Calculated properties

According to r2SCAN+U, chromic anhydride (space group Ama2) has a net magnetic moment μ of 0.00 Bohr magnetons per atom.
At the r²SCAN level, VMoBe4 (space group P6_3mc) shows a V/N of 10.0 Å3/atom.
According to r²SCAN, CsPbO(CO3) (space group P1) has a V/N of 17.0 Å3/atom.
According to r²SCAN, ScMgPd4Si4 (space group P4/mmm) (spin polarization neglected) has a calculated bandgap energy of 0.00 eV.
According to r²SCAN, NaLaFeH6 (space group F-43m) has a formation enthalpy of -0.50 eV/atom.
At the r²SCAN level, VWB2 (space group Amm2) shows a density of 11.02 g/cm³, an energy of cohesion of 6.95 eV/atom and a total DOS at the Fermi energy of 0.42 per eV per atom.
According to TASK, Rb2LiAlF6 (space group R-3m) has a calculated difference between the minimum direct gap and the fundamental gap with the TASK functional of 0.00 eV.
At the r²SCAN level, Ti6CuZn2 (space group I4/mmm) shows a V/N of 15.8 Å3/atom.